trigonal LiYbAu₂P₂ (space group P3̄m1) was studied in DFT-PBEsol, where its volume of the conventional unit cell equals 103.6 Å³ and its number of atoms in the cell equals 6. Within MACE-MPA-0+D3(BJ) (machine-learned potential), chalcopyrite AgInS2 (space group I-42d) is found to have a volume of the conventional unit cell (Z = 4) of 389.6 Å³ and a volume per atom of 24.35 Å³. Within MACE-MPA-0+D3(BJ) (machine-learned potential), tetragonal calcium magnesium oxide (CaMgO₂) (space group P4/nmm) is found to have a volume of the conventional unit cell (8 atoms) of 102.9 Å³ and a volume per atom of 12.86 Å³. Within DFT-r2SCAN, Gd3Sc2Ga3O12 (space group Ia-3d) is found to have a volume of the conventional unit cell of 1989 Å³ and a number of atoms in the cell of 160. tetragonal LuAu₄ (space group I4/m) was studied in PET-OMat-S (machine-learned potential), where its volume of the conventional unit cell equals 188.9 Å³ and its number of atoms in the cell equals 10. Within r²SCAN+rVV10, monoclinic SbS₂ (space group C2/m) is found to have a volume of the conventional unit cell of 301.6 Å³, a number of atoms in the cell of 12 and a volume per atom of 25.13 Å³. tetragonal LiSb (space group P4/mmm) was studied in r²SCAN+rVV10, where its volume of the conventional unit cell equals 42.64 Å³ and its number of formula units Z equals 1. Within MACE-MPA-0 (machine-learned potential), MgTiN2 (space group I41/amd) is found to have a volume of the conventional unit cell of 159.0 Å³ and a number of formula units Z of 4.